Computed values

* tetragonal Y4AsS3 (space group I4/mmm, tetragonal): r²SCAN daylight through a 10 nm film 87 %, width of hyperbolic range 0.00 eV, mean interband ε2 from 800 to 2500 nm 2.8
* orthorhombic strontium indium germanide (Sr3In2Ge2) (space group Immm, orthorhombic): r²SCAN daylight through a 10 nm film 26 %, width of hyperbolic range 0.29 eV, mean interband ε2 from 800 to 2500 nm 10